When RbHS (space group P4/nmm) is calculated with r²SCAN, the atomic volume is 24 Å³ per atom.
We ran r²SCAN+rVV10 on Mo₇Rb₃S₁₄F₃ (space group No. 174) and found that its net spin moment is 0.0 μB per atom.
We ran HSE06 on ordered Sc₀.₅Al₀.₅N (space group No. 156) (-3% biaxial strain parallel to (0001)) and found that its calculated smallest direct gap is 4.295 eV.
When ordered Cs₀.₅Li₀.₅H (space group No. 64) is calculated with r²SCAN, the ΔEf is -0.4 eV atom⁻¹.
We ran r²SCAN on CdNa₂F₄ (space group No. 14) and found that its volumetric mass density is 3.88 g/cm3, its formation energy ΔEcp relative to the most competing phases is 41 meV per atom and its cohesive energy is 3.68 eV atom⁻¹.
When Pb2MgSe2Te (space group I4/mmm) is calculated with PET-MAD-S 1.6 (machine-learned potential), the minimum optical phonon frequency ω_min at the Γ point (imaginary modes negative) is 27.23 cm^-1.
When BiSb₃STeSe₄ (space group No. 8) is calculated with r²SCAN+D3(BJ) (remark: doubtful: it includes the strain energy of another functional's geometry), the ΔEf is -0.3 eV atom⁻¹.
When CdTl₂F₄ (space group No. 164) is calculated with r²SCAN+rVV10, the net spin moment is 0.0 μB per atom.